First-principles data

At the PBEsol+DMFT level, CaORu2S5 in Cm, no. 8 shows an electronic heat capacity coefficient γ of 10.566 mJ/(mol K²).
According to r²SCAN, harmonic, Hf3GeC2 in P63/mmc has a ratio of the lowest phonon gap's upper edge to its lower (1 if there is no gap) by r2SCAN of 1.08, a zero-point energy by r2SCAN of 54.5 meV per atom and a vibrational entropy at 298 K by r2SCAN of 151.2 J/(mol K).
According to PBEsol+DMFT, NiReSn in F-43m, no. 216 has an electronic heat capacity coefficient γ of 18.132 mJ/(mol K²).
According to r2SCAN, Au12In3Sn in Pmm2 has an energy above hull of 17 meV/atom, a cohesive energy of 3.33 eV/atom, a states at Fermi level of 0.29 per eV per atom, an unenhanced Sommerfeld coefficient of 10.9 mJ/(mol K²), a density of 15.81 g/cm³ and a formation energy with spin-orbit coupling of -0.104 eV/atom.
At the r²SCAN+rVV10 level, InK3P2 in Ibam, no. 72 shows an isochoric heat capacity (50 K) of 58.8 J/(mol K), an isochoric heat capacity (100 K) of 105.6 J/(mol K), an isochoric heat capacity (200 K) of 135.0 J/(mol K), an isochoric heat capacity (298 K) of 142.8 J/(mol K), an isochoric heat capacity (600 K) of 147.6 J/(mol K) and an isochoric heat capacity (1000 K) of 148.8 J/(mol K).
According to r2SCAN, Hf8CN4 in R-3m has an energy above hull of 59 meV/atom, a cohesive energy of 7.34 eV/atom, a states at Fermi level of 0.45 per eV per atom, an unenhanced Sommerfeld coefficient of 13.9 mJ/(mol K²), a density of 13.26 g/cm³ and a formation energy with spin-orbit coupling of -1.367 eV/atom.
According to r²SCAN+U, BiCuNiO4 in Imma, no. 74 has an energy above hull of 137 meV/atom, a states at Fermi level of 0.08 per eV per atom, an unenhanced Sommerfeld coefficient of 1.33 mJ/(mol K²), a density of 7.63 g/cm³ and a formation energy with spin-orbit coupling of -0.897 eV/atom.
At the r2SCAN level, CuS2Y in P2_12_12_1, no. 19 shows a vibrational entropy (50 K) of 14.8 J/(mol K), a vibrational entropy (100 K) of 45.2 J/(mol K), a vibrational entropy (200 K) of 96.4 J/(mol K), a vibrational entropy (298 K) of 132.0 J/(mol K), a vibrational entropy (600 K) of 198.8 J/(mol K) and a vibrational entropy (1000 K) of 249.2 J/(mol K).
At the r2SCAN level, Bi3ClO4 in C2/c, no. 15 shows an isochoric heat capacity (50 K) of 64.0 J/(mol K), an isochoric heat capacity (100 K) of 107.2 J/(mol K), an isochoric heat capacity (200 K) of 151.2 J/(mol K), an isochoric heat capacity (298 K) of 172.0 J/(mol K), an isochoric heat capacity (600 K) of 191.2 J/(mol K) and an isochoric heat capacity (1000 K) of 196.8 J/(mol K).
At the r2SCAN level, Ni5Ga6 in Immm shows an energy above hull of 43 meV/atom, a cohesive energy of 4.03 eV/atom, a states at Fermi level of 0.40 per eV per atom, an unenhanced Sommerfeld coefficient of 10.3 mJ/(mol K²) and a density of 8.51 g/cm³.
At the r2SCAN level, CuO6Sr2W in I4/mmm, no. 139 shows an energy above hull of 47 meV/atom, a cohesive energy of 5.73 eV/atom, a states at Fermi level of 0.017 per eV per atom, an unenhanced Sommerfeld coefficient of 0.4 mJ/(mol K²), a density of 6.93 g/cm³ and a formation energy with spin-orbit coupling of -2.478 eV/atom.
According to r2SCAN, Y2Be2SiO7 in P-421m has an isochoric heat capacity (50 K) of 17 J/(mol K), an isochoric heat capacity (100 K) of 62 J/(mol K), an isochoric heat capacity (200 K) of 142 J/(mol K), an isochoric heat capacity (298 K) of 194 J/(mol K), an isochoric heat capacity (600 K) of 262 J/(mol K) and an isochoric heat capacity (1000 K) of 284 J/(mol K).
At the r2SCAN level, ordered AlSb0.125As0.875 in F-43m, no. 216 shows a vibrational entropy (50 K) of 5.0 J/(mol K), a vibrational entropy (100 K) of 16.4 J/(mol K), a vibrational entropy (200 K) of 38.2 J/(mol K), a vibrational entropy (298 K) of 54.8 J/(mol K), a vibrational entropy (600 K) of 87.4 J/(mol K) and a vibrational entropy (1000 K) of 112.4 J/(mol K).
At the PBEsol+DMFT level, Zr2CrIr in Cmmm shows an electronic heat capacity coefficient γ of 13.568 mJ/(mol K²).
According to PBEsol+DMFT, the GeTiV(001) surface in P4/nmm, no. 129 (21.0 Å film) has an electronic heat capacity coefficient γ of 14.280 mJ/(mol K²).
According to PBEsol+DMFT, HfNb2O8Ti in P2/m, no. 10 has an electronic heat capacity coefficient γ of 52.64 mJ/(mol K²).